{"compound": "Sr2CaMoO6", "space_group": "Fm-3m", "method": "r²SCAN", "electron density of states mass [m_e]": 2.8, "effective density of conduction states at 300 K [per cm³]": 1.2e+20, "distance to the next conduction band [eV]": 0.62, "hole mass [m_e]": 2.3, "hole density of states mass [m_e]": 6.6, "effective density of valence states at 300 K [per cm³]": 4.3e+20}
{"compound": "Na2Ca3Al2F14", "space_group": "I213", "method": "r²SCAN", "formation energy [eV/atom]": -3.89}
{"compound": "amorphous C84Si9O7 at 2.307 g/cm³", "method": "r2SCAN+rVV10", "remark": "a learned potential made the glass; this method failed its lab check; its conductivities tend to be low", "Allen-Feldman thermal conductivity (100 K) [W/(m K)]": 0.424, "Allen-Feldman thermal conductivity (150 K) [W/(m K)]": 0.736, "Allen-Feldman thermal conductivity (200 K) [W/(m K)]": 1.02, "Allen-Feldman thermal conductivity (250 K) [W/(m K)]": 1.27, "Allen-Feldman thermal conductivity (400 K) [W/(m K)]": 1.77, "Allen-Feldman thermal conductivity (500 K) [W/(m K)]": 1.97}
{"compound": "FeCoAl", "space_group": "P3m1", "system": "(11-20) slab, top layer FeCoAl, then FeCoAl", "method": "r²SCAN", "work function [eV]": 4.66}
{"compound": "C7H12N4O5", "space_group": "P21", "method": "r2SCAN+rVV10", "electron density of states mass [m_e]": 24, "effective density of conduction states at 300 K [per cm³]": 2.9e+21, "distance to the next conduction band [eV]": 0.00, "hole mass [m_e]": 23, "hole density of states mass [m_e]": 20, "effective density of valence states at 300 K [per cm³]": 2.2e+21}
{"compound": "Co3Ni2Cu3", "space_group": "R3m", "method": "N12", "density of states within about 0.4 eV of the Fermi level [states/eV per atom]": 0.997, "spin polarisation near the Fermi level [%]": -46.23, "largest spin moment on one atom [μB]": 1.567}
{"compound": "YWN3", "space_group": "Ama2", "method": "PET-OMAD-S (machine-learned potential)", "volume [Å³/atom]": 14.6}
{"compound": "TmCuGe", "space_group": "P63/mmc", "system": "dilute P solute", "method": "r²SCAN", "remark": "it replaces Ge; with a chemical potential of -1.49 eV for the replaced atom", "heat of solution from its element [eV]": -2.38}
{"compound": "wurtzite GaN", "space_group": "P63mc", "system": "In on Ga's site next to interstitial F", "method": "HSE", "remark": "In_Ga–F_i(+1) is lower with its parts further apart; In_Ga–F_i can rearrange into a lower defect; the host may rearrange around In_Ga–F_i(+1)", "net spin moment (charge +1) [μB]": 0}
{"compound": "CuPO3F·2H2O", "space_group": "P21/c", "method": "r2SCAN+rVV10", "formation energy [eV/atom]": -1.55}
{"compound": "L12 ZrAl3", "space_group": "Pm-3m", "method": "r²SCAN", "field gradient Vzz (Zr) [×10²¹ V/m²]": 0.00, "field gradient Vzz (Al) [×10²¹ V/m²]": 2.11, "field gradient's asymmetry (Al)": 0.00, "quadrupole coupling size (Al) [MHz]": 7.49, "highest NQR line (Al) [MHz]": 2.25}
{"compound": "CdPd3O4", "space_group": "Pm-3n", "system": "holes", "method": "r2SCAN with spin–orbit coupling", "remark": "The undoped crystal's own electrons and holes change the coefficient by 10 μV/K or more up to 10²⁰ per cm³ at 300 K, up to 10²¹ at 600 K and up to 10²¹ at 900 K, and the second set's often at heavier doping and lower temperature too. Those values, of which some even have their sign reversed, hang on the overlap, and on giving electrons and holes the same relaxation time. r2SCAN can close a real gap", "Seebeck coefficient at 300 K (doping 1e+18 per cm³) [μV/K]": -11, "Seebeck coefficient at 300 K (doping 1e+19 per cm³) [μV/K]": -8, "Seebeck coefficient at 300 K (doping 1e+20 per cm³) [μV/K]": 14, "Seebeck coefficient at 300 K (doping 1e+21 per cm³) [μV/K]": 74}
{"compound": "Pd5Ag3", "space_group": "Fmmm", "system": "(110) slab, d_slab = 11.4 Å", "method": "GGA-PBEsol", "surface energy [J/m2]": 1.40}
{"compound": "γ''-NbNi3", "system": "at a temperature of 600 K", "method": "r²SCAN", "remark": "metallic, and in good metals electrons carry most of the heat; by r2SCAN, their part is 66 W/(m K) at 300 K; the lattice part leaves out scattering by electrons, so may be too high", "lattice thermal conductivity (a) [W/(m K)]": 10, "lattice thermal conductivity (b) [W/(m K)]": 10, "lattice thermal conductivity (c) [W/(m K)]": 9.6}
{"compound": "In2Ga3P5", "space_group": "Imm2", "system": "+1.6% equibiaxial strain in (100)", "method": "r²SCAN", "volume [Å³/atom]": 22.8}
{"compound": "Sc6SbS5", "space_group": "C2/m", "method": "r²SCAN", "computed band gap [eV]": 0.00}
{"compound": "NiAgSn2", "space_group": "P-3m1", "method": "r²SCAN", "bulk modulus [GPa]": 89}
{"compound": "Ag3Sn2Si3P6", "space_group": "I-43m", "method": "r2SCAN+rVV10", "density [g/cm³]": 4.96, "energy above competing phases [meV/atom]": -58, "cohesive energy [eV/atom]": 3.90}
{"compound": "ZrTiGe2O8", "space_group": "I-4", "system": "+2.4% equibiaxial strain in (001)", "method": "rigid-ion Morse (force field)", "volume [Å³/atom]": 11.0}
{"compound": "TiSnAs", "space_group": "P4/nmm", "method": "r²SCAN", "field gradient Vzz (As) [×10²¹ V/m²]": 6.88, "field gradient's asymmetry (As)": 0.00, "quadrupole coupling size (As) [MHz]": 51.8, "highest NQR line (As) [MHz]": 25.9}
{"compound": "Cs2PO3F", "space_group": "Pnma", "method": "r²SCAN", "highest phonon frequency [cm-1]": 1200, "highest longitudinal phonon frequency at gamma [cm-1]": 1200, "mean phonon frequency [cm-1]": 342, "Debye temperature of the mean phonon frequency [K]": 656, "widest phonon gap [cm-1]": 289, "zero point energy [meV/atom]": 63.6}
{"compound": "CsRb2CdH5", "space_group": "I4/mcm", "method": "r²SCAN", "mean electron effective mass [m_e]": 0.64}
{"compound": "Cu3VO6", "space_group": "Cmc21", "method": "r²SCAN", "switching barrier upper bound [meV/atom]": 60.9, "non-polar reference's energy above the crystal [meV/atom]": 60.9}
{"compound": "Pb2CdSSe2", "space_group": "Imm2", "system": "(010) slab, d_slab = 8.9 Å", "method": "HSE", "surface electron affinity [eV]": 3.31}